Simulation summary

1. Tl3Np3TiS8 (space group R-3m, #166): r2SCAN+rVV10 E_f -1.47 eV/atom
2. C6H2Cl3OTl(20-1) slab (space group C2/c, #15), outermost layer Cl, subsurface TlHOCl, from the bulk band edges: r2SCAN+rVV10 surface ionization potential 5.09 eV